Calculated properties

[DFT (r2SCAN)] CsNaTiF6 (space group Pbcm): mean Bader basin volume (Cs) = 35.4 Å³, mean Bader basin volume (Na) = 8.1 Å³, mean Bader basin volume (Ti) = 6.4 Å³, mean Bader basin volume (F) = 16.4 Å³
[r2SCAN with HSE06 band edges] BeCN2 (space group I-4m2), S on N's site, in equilibrium with the phases into which the crystal would decompose: formation energy with Fermi level in mid gap = 3.04 eV